First-principles data

- DyAgPb (space group P63mc): DFT (r2SCAN) interband contribution to ε_2 at 0.5 eV 4.3, interband contribution to ε_2 at 0.75 eV 12, interband contribution to ε_2 at 1 eV 25, interband contribution to ε_2 at 1.25 eV 17, interband contribution to ε_2 at 1.5 eV 17, interband contribution to ε_2 at 2 eV 30
- AlFeIrRh (space group F-43m): DFT (r2SCAN) total magnetic moment per atom 1.16 μB/atom
- β-BaO8P2Zr, valence-band holes: r2SCAN+SOC (remark: The holes are so heavy that they may hop rather than move in bands, which the calculation assumes) largest ratio of power factor to scattering time at 300 K 17 ×10¹⁰ W/(m K² s), largest ratio of power factor to scattering time at 600 K 21 ×10¹⁰ W/(m K² s), largest ratio of power factor to scattering time at 900 K 25 ×10¹⁰ W/(m K² s)
- ordered GeSe0.2S0.8 (space group C2/m): r2SCAN+SOC (remark: The undoped crystal's own electrons and holes change the coefficient by 10 μV/K or more up to 10¹⁸ per cm³ at 300 K, up to 10¹⁹ at 600 K and up to 10¹⁹ at 900 K, and the second set's often at heavier doping and lower temperature too. Those values hang on the gap, and on giving electrons and holes the same relaxation time. r2SCAN usually makes a gap too narrow. HSE06 gives these bands a gap of 0.14 eV) undoped electrical conductivity over relaxation time along the best-conducting direction at 300 K 1.2 ×10¹⁸ per Ω m s, undoped electrical conductivity over relaxation time along the best-conducting direction at 600 K 3.9 ×10¹⁸ per Ω m s, undoped electrical conductivity over relaxation time along the best-conducting direction at 900 K 7.9 ×10¹⁸ per Ω m s, second-largest eigenvalue of the σ/τ tensor at zero doping and 300 K 1.1 ×10¹⁸ per Ω m s, second-largest eigenvalue of the σ/τ tensor at zero doping and 600 K 3.7 ×10¹⁸ per Ω m s, second-largest eigenvalue of the σ/τ tensor at zero doping and 900 K 7.9 ×10¹⁸ per Ω m s
- HgLiO (space group C2/m): hybrid DFT (HSE06) calculated E_g (direct) 2.62 eV, calculated fundamental gap including spin–orbit effects 2.29 eV, calculated min. direct gap (incl. SOC) 2.59 eV
- Cl3OSc2 (space group C2/m): r2SCAN+rVV10 E_exf 15.8 meV/Å², E_exfol/atom 42 meV per atom, depth of the monolayer valence band maximum below the vacuum level 4.37 eV, electron affinity (EA) of a single layer 3.26 eV
- ThSi2-type Si2Y (space group I4_1/amd): HSEsol D(E) averaged from about 0.4 eV below to about 0.4 eV above E_F 0.328 states/eV per atom
- La2AgIrO6 (space group R-3): DFT (r2SCAN) zz component of the O electric-field-gradient tensor in its principal axis system 7.91 ×10²¹ V/m², asymmetry parameter of the electric field gradient at O 0.32, magnitude of the O quadrupole coupling constant 4.90 MHz, highest ν_NQR(O) 1.44 MHz
- ordered Mg0.5Zn0.5Te (space group Pmn2_1), valence-band holes: HSE06+SOC largest ratio of power factor to scattering time at 300 K 6.6 ×10¹⁰ W/(m K² s), largest ratio of power factor to scattering time at 600 K 19 ×10¹⁰ W/(m K² s), largest ratio of power factor to scattering time at 900 K 32 ×10¹⁰ W/(m K² s)
- C12H14I2N2 (space group P2_1/c): r2SCAN+rVV10 average volume of carbon atoms by Bader partitioning 10.3 Å³, average volume of hydrogen atoms by Bader partitioning 5.9 Å³, average volume of nitrogen atoms by Bader partitioning 11.0 Å³, average volume of iodine atoms by Bader partitioning 55.6 Å³
- LaScAu4Zn2 (space group R-3m): DFT (r2SCAN) resistivity × MFP, worst axis 24.8 ×10⁻¹⁶ Ω m²
- MgO12P3TiW (space group Cc): r2SCAN+U bulk modulus K 131 GPa
- FeRh2Ru (space group P4/mmm), 99Ru Mössbauer resonance: DFT (r2SCAN) Ru Mössbauer isomer shift with respect to ruthenium metal -0.06 mm/s, eQV_zz(Ru) -0.14 mm/s, zz component of the Ru electric-field-gradient tensor in its principal axis system -1.75 ×10²¹ V/m², asymmetry parameter of the electric field gradient at Ru 0.00
- Ba2Cu2ZrS5 (space group C2/m), holes: HSE06+SOC largest ratio of power factor to scattering time at 300 K 8.8 ×10¹⁰ W/(m K² s), largest ratio of power factor to scattering time at 600 K 24 ×10¹⁰ W/(m K² s), largest ratio of power factor to scattering time at 900 K 36 ×10¹⁰ W/(m K² s)
- Ba2O6RhRu (space group C2/m): DFT (r2SCAN) m_e* (2° from [100]) 6.0 m_e, m_e*[010] 6.8 m_e, electron mass 2° off the ab-plane normal 16 m_e
- O2S2Sc3 (space group C2/m): DFT (r2SCAN) Sc 3d partial density of states at the Fermi level per eV per Sc atom 0.78, O 2p partial density of states at the Fermi level per eV per O atom 0.069, S 3p partial density of states at the Fermi level per eV per S atom 0.060
- Ag2AsBiNa4 (space group Amm2): DFT (r2SCAN) calculated energy band gap 0.88 eV
- Mg3MnO4 (space group Cmmm): hybrid DFT (HSE06) average volume per atom 9.7 Å³ per atom
- Ru2ZrAl (space group Fm-3m): DFT (r2SCAN) formation energy per atom -0.74 eV atom⁻¹
- KOP2RbSc2 (space group I4mm): hybrid DFT (HSE06) calculated smallest valence-to-conduction band gap at the same k-point 0.866 eV
- BeO4Zn3 (space group Pmn2_1): DFT (r2SCAN) average volume per atom 10.3 Å³ per atom
- ordered Cd0.5Zn0.5O (space group P-4m2): DFT (r2SCAN) (remark: without LO-TO splitting) highest phonon wavenumber at q = 0 (without LO–TO splitting) 510 cm⁻¹
- Br6Fr2Pa (space group Fm-3m): r2SCAN+rVV10 zz component of the Fr electric-field-gradient tensor in its principal axis system 0.00 ×10²¹ V/m², zz component of the Pa electric-field-gradient tensor in its principal axis system 0.00 ×10²¹ V/m², zz component of the Br electric-field-gradient tensor in its principal axis system 3.67 ×10²¹ V/m², asymmetry parameter of the electric field gradient at Br 0.00, magnitude of the Br quadrupole coupling constant 27.4 MHz, highest ν_NQR(Br) 13.7 MHz
- AgF (space group P6_3/mcm): hybrid DFT (HSE06) calculated energy band gap 1.67 eV; vs measured: AgF (Fm-3m): band gap = 2.8 eV